Calculated properties

NaBiF4 (sodium bismuth fluoride) (space group P4/mmm) | DFT (r2SCAN) | electron effective mass for density of states calculations 0.53 m_e | NC (300 K) 9.7e+18 per cm³ | energy difference between the first and second conduction bands 3.16 eV | effective mass (holes) 3.6 m_e | m*_DOS,h 6.8 m_e | VB effective density of states at 300 K 4.5e+20 per cm³
Zr3Al (space group I4/mmm) | DFT (r2SCAN) | reflectance trough wavelength 440 nm | R_min at the reflectivity dip 54 %